Task: estimate the r²SCAN result for Zr2BiO2 [No. 139].
Answer: density of states within about 0.2 eV of the Fermi level 0.290 states/eV per atom

Task: estimate the LDA result for ScHfTi2N4 [No. 10].
Answer: density of states within about 0.2 eV of the Fermi level 0.363 states/eV per atom

Task: estimate the PBEsol result for Ta3Ru [No. 123].
Answer: density of states within about 0.2 eV of the Fermi level 0.440 states/eV per atom, mean Fermi velocity 5.531 10⁵ m/s, shear modulus (Hill average) 97.02 GPa, Young's modulus (Hill average) 257.1 GPa, elastic constant C11 355.9 GPa and elastic constant C12 217.5 GPa

Q: What does r²SCAN give for Sr4IrAu [P4/mmm]?
A: The density of states within about 0.2 eV of the Fermi level is 0.208 states/eV per atom.

Task: estimate the r2SCAN+D3(BJ)-ATM result for the (0001) surface of Mg3YZn3 [P63/m] (6.8 Å film).
Answer: density of states within about 0.2 eV of the Fermi level 0.635 states/eV per atom

Q: What does SCAN give for SrPd2GeP [I4mm]?
A: The density of states within about 0.2 eV of the Fermi level is 0.434 states/eV per atom.

Task: estimate the HSE03 result for BaZnAlSi2 [No. 119].
Answer: density of states within about 0.2 eV of the Fermi level 0.352 states/eV per atom

Task: estimate the MS0 result for TiVO4 [No. 119].
Answer: density of states within about 0.2 eV of the Fermi level 0.563 states/eV per atom, spin polarisation near the Fermi level 100 % and largest spin moment on one atom 1.080 μB

Task: estimate the PBEsol result for Y2Nb3FeGe4 [No. 21] (lattice parameters set to Y2TaNb3Ge4 values).
Answer: density of states within about 0.2 eV of the Fermi level 0.541 states/eV per atom, spin polarisation near the Fermi level 26.14 % and largest spin moment on one atom 2.262 μB

Task: estimate the LDA result for Ti2MoAl [No. 123].
Answer: density of states within about 0.2 eV of the Fermi level 0.652 states/eV per atom and mean Fermi velocity 3.611 10⁵ m/s

Q: What does PBEsol give for PbGe3C2 [No. 156] (lattice parameters set to SnGe3C2 values)?
A: The density of states within about 0.2 eV of the Fermi level is 0.177 states/eV per atom.

Task: estimate the r²SCAN result for Cd3SnZnTe5 [No. 160] (remark: doubtful).
Answer: density of states within about 0.2 eV of the Fermi level 0.125 states/eV per atom

Task: estimate the HSEsol+SOC result for Cr3Si-type Ti3Pt (under biaxial strain of -2% in the (111) plane).
Answer: density of states within about 0.2 eV of the Fermi level 0.788 states/eV per atom, energy relative to the unstrained cell 9.368 meV/atom and mean in-plane stress, positive in tension -5.346 GPa

Task: estimate the r²SCAN result for Ag5Al [P4/mmm] (at 1.5 GPa).
Answer: density of states within about 0.2 eV of the Fermi level 0.270 states/eV per atom

Task: estimate the PBEsol result for WRuCoNi [No. 47] (under biaxial strain of +1% in the (001) plane).
Answer: density of states within about 0.2 eV of the Fermi level 0.716 states/eV per atom, mean Fermi velocity 2.778 10⁵ m/s, spin polarisation near the Fermi level -29.42 %, largest spin moment on one atom 0.555 μB, energy relative to the unstrained cell 3.912 meV/atom and mean in-plane stress, positive in tension 4.816 GPa

Q: What does r²SCAN give for NdIrP [I41md]?
A: The density of states within about 0.2 eV of the Fermi level is 0.589 states/eV per atom, the spin polarisation near the Fermi level is 12.65 % and the largest spin moment on one atom is 2.763 μB.

Task: estimate the r²SCAN result for BaSrRhSi [No. 160].
Answer: density of states within about 0.2 eV of the Fermi level 0.901 states/eV per atom

Q: What does r²SCAN give for MoCo3 [No. 187]?
A: The density of states within about 0.2 eV of the Fermi level is 0.961 states/eV per atom, the mean Fermi velocity is 3.285 10⁵ m/s, the spin polarisation near the Fermi level is -45.14 % and the largest spin moment on one atom is 1.935 μB.

Q: What does HSE06 give for MgZnLa2Ge2 [No. 71] (lattice parameters set to MgZnLa2Sn2 values)?
A: The density of states within about 0.2 eV of the Fermi level is 0.359 states/eV per atom, the shear modulus (Hill average) is 30.94 GPa, the Young's modulus (Hill average) is 71.82 GPa, the Poisson's ratio (Hill average) is 0.161, the longitudinal speed of sound in a polycrystal is 3.858 km/s and the transverse speed of sound in a polycrystal is 2.453 km/s.

Task: estimate the r²SCAN result for Cu6Ge [No. 166] (at a pressure of 6 GPa).
Answer: density of states within about 0.2 eV of the Fermi level 0.267 states/eV per atom

Task: estimate the HSE06 result for a (101)-oriented film of TaAu (approx. thickness: 12 Å, orientation: {111} (parent cubic basis)).
Answer: density of states within about 0.2 eV of the Fermi level 0.520 states/eV per atom

Task: estimate the TPSS result for NiGe [No. 198] (remark: doubtful: the average over energy may be far from the value at the Fermi level itself, and can even change the other way).
Answer: density of states within about 0.2 eV of the Fermi level 0.404 states/eV per atom

Q: What does PBEsol give for Fe3Co4Ge [No. 123]?
A: The density of states within about 0.2 eV of the Fermi level is 0.801 states/eV per atom, the spin polarisation near the Fermi level is -54.37 %, the largest spin moment on one atom is 2.766 μB, the magnetocrystalline anisotropy (positive for an easy axis) is 0.001 meV/atom, the magnetocrystalline anisotropy per volume (positive for an easy axis) is 0.018 MJ/m³ and the orbital moment of the most magnetic element is 0.058 μB.

Q: What does rev-vdW-DF2 give for the (11-20) surface of WMo2AlN4 [P3m1] (4.4 Å film) (remark: doubtful: a missing or small moment may come from starting with too little spin, or none)?
A: The density of states within about 0.2 eV of the Fermi level is 0.262 states/eV per atom.